DFT results

| compound | symmetry | case | method | remark | electron effective mass m* [m0] |
|---|---|---|---|---|---|
| C4H7BrINS2 | Cc, no. 9 | - | r²SCAN+rVV10 | - | 8.10 |
| silver hexafluoroarsenate (AgAsF6) | P-31c, no. 163 | - | r²SCAN | - | 0.62 |
| K2HgSnO4 | C2, no. 5 | - | r²SCAN | - | 0.50 |
| In3AlP3Bi | R3m, no. 160 | - | r²SCAN | - | 0.06 |
| ordered GaTeI0.5Br0.5 | Cm, no. 8 | - | r²SCAN+rVV10 | - | 0.38 |
| In4Sn3O12 | P1, no. 1 | - | r²SCAN | - | 0.20 |
| Al2BiSbO8 | Immm, no. 71 | - | SOGGA11 | - | 0.27 |
| HfTeSe4 | C2/m | - | r²SCAN+rVV10 | - | 0.20 |
| Sr8Te3SeH8 | C2/m, no. 12 | - | HSE06 | doubtful | 0.39 |
| CsFe2SnBr8 | P1, no. 1 | - | r²SCAN+U+rVV10 | - | 20.00 |
| ordered Hg0.5Zn0.5Te | R3m, no. 160 | - | r²SCAN+rVV10 | - | 0.05 |
| TlHgGaF6 | P312 | - | r²SCAN | - | 0.77 |
| Ru3Al2Si3 | P-1 | - | r²SCAN | - | 0.64 |
| LiMo3O8 | C2/m, no. 12 | - | r²SCAN+U | - | 2.10 |
| α-lithium praseodymium tungstate | - | - | r²SCAN | - | 6.30 |
| K2BiPuS4 | P2/m, no. 10 | - | r²SCAN+rVV10 | - | 21.00 |
| Cs(NH3)NH2 | Pnma, no. 62 | - | r²SCAN | - | 0.44 |
| ordered Ba0.8Sr0.2Br2 | I4/m, no. 87 | - | r²SCAN+rVV10 | - | 0.93 |
| ordered Sr0.875Ca0.125TiO3 | Pm-3m, no. 221 | - | r²SCAN | - | 0.69 |
| Na3TeO3F3 | R3, no. 146 | - | PBEsol | - | 0.67 |
| α-TeO2 | P41212 | +2% biaxial strain in the (001) plane | LAK | - | 0.93 |